Computed values

Q: What does GGA-PBEsol give for In3Y4Fe2 (space group P2/m)?
A: The unit cell volume (Z = 1) is 202.2 Å³ and the volume per atom is 22.47 Å³.

Q: What does r²SCAN give for Nb2InC MAX phase (space group P63/mmc)?
A: The unit cell volume (8 atoms) is 126.6 Å³.

Q: What does GGA-PBEsol give for orthorhombic RuCo4Cu3 (space group Pmmm, No. 47)?
A: The unit cell volume is 89.77 Å³ and the number of formula units Z is 1.

Q: What does SCAN give for KAg2SbS3 (space group P-1)?
A: The unit cell volume is 694.7 Å³, the number of atoms in the cell is 28 and the volume per atom is 24.81 Å³.

Q: What does PET-OMAD-S (machine-learned potential) give for NbVRu3Ge2 (space group R3m)?
A: The unit cell volume (hexagonal axes, 21 atoms) is 311.3 Å³.

Q: What does PBEsol+D3 give for orthorhombic Na2GeO3 (sodium germanate) (space group Cmc2_1, No. 36)?
A: The unit cell volume is 330.3 Å³ and the number of formula units Z is 4.

Task: estimate the r²SCAN result for arsenopyrite-type FeSbS.
Answer: unit cell volume (12 atoms) 197.5 Å³

Task: estimate the rigid-ion Morse (force field) result for rhombohedral Mg2TiGeO6 (space group R3, No. 146).
Answer: unit cell volume (hexagonal axes) 303.6 Å³ and number of atoms in the cell 30